Computed values

Zr$_{2}$PS$_{2}$ (R-3m) by r2SCAN → phonon-limited resistivity at 300 K along the best direction in r2SCAN 71.43 μΩ cm